DFT results

[HSE06 + spin-orbit coupling] AlAsSb (Sb content 81.25%)–InAs heterointerface on a (001) InAs substrate: conduction band offset (second layer relative to the first layer) = -1.288 eV, valence band offset (first layer relative to the second layer) = 0.116 eV, computed bandgap of the first layer = 1.472 eV, computed bandgap of the second layer = 0.300 eV
[HSE06 + spin-orbit coupling] GaAs/MgS on GaAs(110) (remark: this method failed a lab check: barrier for electrons): conduction band offset (second layer relative to the first layer) = 0.534 eV
[HSE06 + spin-orbit coupling] InAsSb (Sb content 12.5%)–AlGaSb (Al content 25%) heterointerface on a (001) InAs substrate: conduction band offset (second layer relative to the first layer) = 1.10 eV, valence band offset (first layer relative to the second layer) = -0.336 eV, computed bandgap of the first layer = 0.136 eV, computed bandgap of the second layer = 0.898 eV
[HSE06 + spin-orbit coupling] AlAsP (P content 37.5%)–Al₀.₄₃₇₅Ga₀.₅₆₂₅As₀.₄₃₇₅P₀.₅Sb₀.₀₆₂₅ heterointerface on a (001) GaP₀.₆₂₅Sb₀.₃₇₅ substrate: conduction band offset (second layer relative to the first layer) = 0.228 eV, valence band offset (first layer relative to the second layer) = -0.380 eV, computed bandgap of the first layer = 1.872 eV, computed bandgap of the second layer = 1.719 eV
[HSE06 + spin-orbit coupling] MgS0.375Se0.3125Te0.3125/MgSe0.9375Te0.0625 on MgSe0.9375Te0.0625(001): conduction band offset (second layer relative to the first layer) = -0.137 eV, valence band offset (first layer relative to the second layer) = 0.326 eV, computed bandgap of the first layer = 3.025 eV, computed bandgap of the second layer = 3.214 eV
[HSE06 + spin-orbit coupling] InGaAs (In content 56.25%)–AlAs heterointerface on a (001) In₀.₃₇₅Al₀.₆₂₅As substrate: conduction band offset (second layer relative to the first layer) = 0.592 eV, valence band offset (first layer relative to the second layer) = 0.521 eV, computed bandgap of the first layer = 0.625 eV, computed bandgap of the second layer = 1.74 eV
[a dielectric-dependent hybrid + spin-orbit coupling] PbHf₀.₅Ti₀.₅O₃–BaZr₀.₅Ti₀.₅O₃ heterointerface on a (001) BaZr₀.₅Ti₀.₅O₃ substrate (remark: this method failed a lab check: barrier for electrons): conduction band offset (second layer relative to the first layer) = -0.041 eV
[HSE06 + spin-orbit coupling] In₀.₅Ga₀.₅As₀.₂₅P₀.₇₅–GaAsP (P content 37.5%) heterointerface on a (110) GaAs substrate: conduction band offset (second layer relative to the first layer) = 0.044 eV, valence band offset (first layer relative to the second layer) = -0.144 eV, computed bandgap of the first layer = 1.648 eV, computed bandgap of the second layer = 1.548 eV
[a dielectric-dependent hybrid + spin-orbit coupling] KNbO₃–K₀.₅Na₀.₅TaO₃ heterointerface on a (001) SrTiO₃ substrate (remark: this method failed a lab check: barrier for electrons): conduction band offset (second layer relative to the first layer) = 0.858 eV
[HSE06 + spin-orbit coupling] GaAsSb (Sb content 93.75%)–InAlAs (In content 50%) heterointerface on a (001) InP substrate: conduction band offset (second layer relative to the first layer) = -0.352 eV, valence band offset (first layer relative to the second layer) = 1.09 eV, computed bandgap of the first layer = 0.688 eV, computed bandgap of the second layer = 1.43 eV
[HSE06 + spin-orbit coupling] In0.25Al0.5625Ga0.1875As/In0.6875Al0.3125As0.0625P0.9375 on GaAs(001): conduction band offset (second layer relative to the first layer) = -0.043 eV, valence band offset (first layer relative to the second layer) = 0.307 eV, computed bandgap of the first layer = 1.779 eV, computed bandgap of the second layer = 2.042 eV
[HSE06 + spin-orbit coupling] Hg0.25Mg0.75Te/Cd0.125Mg0.875Te on CdS0.0625Te0.9375(001): conduction band offset (second layer relative to the first layer) = 0.599 eV, valence band offset (first layer relative to the second layer) = 0.242 eV, computed bandgap of the first layer = 1.834 eV, computed bandgap of the second layer = 2.675 eV
[HSE06 + spin-orbit coupling] InAlAs (In content 81.25%)–Cd₀.₆₈₇₅Mg₀.₃₁₂₅S₀.₆₂₅Te₀.₃₇₅ heterointerface on a (110) CdSe₀.₉₃₇₅Te₀.₀₆₂₅ substrate (remark: this method failed a lab check: barrier for electrons): conduction band offset (second layer relative to the first layer) = 0.540 eV
[HSE06 + spin-orbit coupling] In₀.₃₇₅Al₀.₀₆₂₅Ga₀.₅₆₂₅As₀.₃₁₂₅P₀.₆₈₇₅–AlAsP (P content 56.25%) heterointerface on a (110) AlAs₀.₃₁₂₅P₀.₆₈₇₅ substrate: conduction band offset (second layer relative to the first layer) = -0.215 eV, valence band offset (first layer relative to the second layer) = 0.644 eV, computed bandgap of the first layer = 1.59 eV, computed bandgap of the second layer = 2.02 eV
[HSE06 + spin-orbit coupling] InAsSb (Sb content 68.75%)–InAlSb (In content 43.75%) heterointerface on a (110) AlSb substrate: conduction band offset (second layer relative to the first layer) = 0.819 eV, computed bandgap of the second layer = 1.020 eV
[HSE06 + spin-orbit coupling] Si0.09375Ge0.90625/Al0.625Ga0.375As on Ge(110) (remark: this method failed a lab check: barrier for electrons): conduction band offset (second layer relative to the first layer) = 0.250 eV
[HSE06 + spin-orbit coupling] AlAs–GaAs heterointerface on a (110) In₀.₄₃₇₅Al₀.₅₆₂₅As substrate: conduction band offset (second layer relative to the first layer) = -0.666 eV, valence band offset (first layer relative to the second layer) = -0.550 eV, computed bandgap of the first layer = 1.84 eV, computed bandgap of the second layer = 0.624 eV; vs experiment: the interface of GaAs with AlAs: conduction band offset 0.29 eV (AlAs's edge is the higher, 300 K), valence band offset 0.5 eV (GaAs's edge is the higher)
[HSE06 + spin-orbit coupling] AlGaN (Al content 6.25%)–InAlN (In content 12.5%) heterointerface on a (0001) GaN substrate: conduction band offset (second layer relative to the first layer) = 0.569 eV, computed bandgap of the first layer = 3.346 eV, computed bandgap of the second layer = 4.338 eV
[a dielectric-dependent hybrid + spin-orbit coupling] KTa₀.₇₅Sb₀.₂₅O₃–YInO₃ heterointerface on a (001) SrTiO₃ substrate (remark: this method failed a lab check: barrier for electrons): conduction band offset (second layer relative to the first layer) = 1.324 eV
[HSE06 + spin-orbit coupling] Al₀.₃₇₅Ga₀.₆₂₅As₀.₄₃₇₅P₀.₅₆₂₅–In₀.₁₈₇₅Al₀.₈₁₂₅As₀.₈₇₅P₀.₁₂₅ heterointerface on a (001) GaAs substrate: conduction band offset (second layer relative to the first layer) = -0.013 eV, valence band offset (first layer relative to the second layer) = 0.066 eV, computed bandgap of the first layer = 1.834 eV, computed bandgap of the second layer = 1.887 eV
[HSE06 + spin-orbit coupling] Zn₀.₅Cd₀.₃₇₅Mg₀.₁₂₅S–ZnMgS (Zn content 6.25%) heterointerface on a (001) GaAs substrate: conduction band offset (second layer relative to the first layer) = 0.749 eV, valence band offset (first layer relative to the second layer) = 0.834 eV, computed bandgap of the first layer = 2.800 eV, computed bandgap of the second layer = 4.382 eV
[HSE06 + spin-orbit coupling] In0.125Ga0.875Sb/GaSb on GaSb(110): conduction band offset (second layer relative to the first layer) = 0.064 eV, valence band offset (first layer relative to the second layer) = 0.059 eV, computed bandgap of the first layer = 0.470 eV, computed bandgap of the second layer = 0.593 eV
[HSE06 + spin-orbit coupling] GaSb/In0.4375Al0.5625As0.625Sb0.375 on GaSb(001): conduction band offset (second layer relative to the first layer) = -0.070 eV, valence band offset (first layer relative to the second layer) = 0.497 eV, computed bandgap of the first layer = 0.589 eV, computed bandgap of the second layer = 1.017 eV
[a dielectric-dependent hybrid + spin-orbit coupling] β-Al₀.₂₅In₀.₂₅Ga₁.₅O₃–β-(Al₀.₃₇₅Ga₀.₆₂₅)₂O₃ heterointerface on a (010) β-Ga₂O₃ substrate: conduction band offset (second layer relative to the first layer) = 0.757 eV, computed bandgap of the first layer = 5.016 eV, computed bandgap of the second layer = 5.781 eV
[HSE06 + spin-orbit coupling] InGaP (In content 25%)–ZnSeTe (Te content 18.75%) heterointerface on a (110) Ge substrate (remark: this method failed a lab check: barrier for electrons): conduction band offset (second layer relative to the first layer) = -0.016 eV
[a dielectric-dependent hybrid + spin-orbit coupling] β-(Al₀.₂₅Ga₀.₇₅)₂O₃–β-(Al₀.₃₇₅Ga₀.₆₂₅)₂O₃ heterointerface on a (001) β-Ga₂O₃ substrate: conduction band offset (second layer relative to the first layer) = 0.230 eV, computed bandgap of the first layer = 5.39 eV, computed bandgap of the second layer = 5.71 eV
[HSE06 + spin-orbit coupling] GaAsSb (Sb content 25%)–Ge heterointerface on a (110) GaAs substrate (remark: this method failed a lab check: barrier for electrons): conduction band offset (second layer relative to the first layer) = -0.0527 eV
[HSE06 + spin-orbit coupling] AlGaAs (Al content 6.25%)–In₀.₀₆₂₅Ga₀.₉₃₇₅As₀.₆₂₅Sb₀.₃₇₅ heterointerface on a (001) GaAs substrate: conduction band offset (second layer relative to the first layer) = 0.0176 eV, valence band offset (first layer relative to the second layer) = -0.619 eV, computed bandgap of the first layer = 1.37 eV, computed bandgap of the second layer = 0.772 eV
[HSE06 + spin-orbit coupling] Ge–Hg₀.₁₂₅Zn₀.₈₇₅S₀.₀₆₂₅Se₀.₉₃₇₅ heterointerface on a (110) GaAs substrate (remark: this method failed a lab check: barrier for electrons): conduction band offset (second layer relative to the first layer) = -0.118 eV
[HSE06 + spin-orbit coupling] CdSSe (Se content 12.5%)–InP heterointerface on a (110) InP substrate (remark: this method failed a lab check: barrier for electrons): conduction band offset (second layer relative to the first layer) = 0.212 eV
[a dielectric-dependent hybrid + spin-orbit coupling] LaAlO3/CaSn0.25Ti0.75O3 on LaAlO3(001) (remark: this method failed a lab check: barrier for electrons): conduction band offset (second layer relative to the first layer) = -1.366 eV
[HSE06 + spin-orbit coupling] Cd0.5625Mg0.4375S0.5Se0.5/InP on InP(110) (remark: this method failed a lab check: barrier for electrons): conduction band offset (second layer relative to the first layer) = -0.122 eV